Crystal & Space group & Method & Result \\
\hline
In4Te2SeS & P3m1 & PBE+D3(BJ) & unit cell volume 251.5 Å³; number of atoms in the cell 8 \\
tetragonal Nb4S2Tl & I4/mmm & DFT (r2SCAN) & unit cell volume (14 atoms) 275.5 Å³ \\